Computed values

formula  symmetry  method  remark  result
SnGeSi4  Imm2  PET-OMat-S (machine-learned potential)  -  volume of the conventional unit cell (Z = 2) 278.5 Å³; volume per atom 23.21 Å³
Ti2Ni4ZnAl  P-3m1  DFT (PBEsol)  -  volume of the conventional unit cell 102.8 Å³; number of atoms in the cell 8
Na2FeCoAs2  P-4m2  DFT (PBE)  -  volume of the conventional unit cell 105.8 Å³; number of formula units Z 1
MgNiO2  C2/m  DFT (PBEsol)  not the ground state  volume of the conventional unit cell 72.70 Å³; number of formula units Z 2; volume per atom 9.087 Å³
Mg2SiO4  I-42d  DFT (r2SCAN)  -  volume of the conventional unit cell 310.0 Å³; number of formula units Z 4; volume per atom 11.07 Å³
CaC2-type CeC2  -  DFT (r2SCAN)  -  volume of the conventional unit cell 92.94 Å³; number of atoms in the cell 6
VPd2  Pnma  DFT (r2SCAN)  -  volume of the conventional unit cell 175.4 Å³; number of atoms in the cell 12
trigonal BaSi2  P-3m1  r²SCAN+rVV10+SOC  -  volume of the conventional unit cell 75.68 Å³; number of formula units Z 1
Ti2Nb  Cmcm  OFR2  -  volume of the conventional unit cell 207.5 Å³; number of atoms in the cell 12
NiPdAg4  Pmmm  SevenNet-0 (machine-learned potential)  -  volume of the conventional unit cell (6 atoms) 97.38 Å³
CoPS  P213  DFT (r2SCAN)  -  volume of the conventional unit cell (Z = 4) 157.9 Å³; volume per atom 13.16 Å³
ordered Ge0.5Si0.5S2  I-4  hybrid DFT (HSE06)  -  volume of the conventional unit cell (12 atoms) 282.6 Å³; volume per atom 23.55 Å³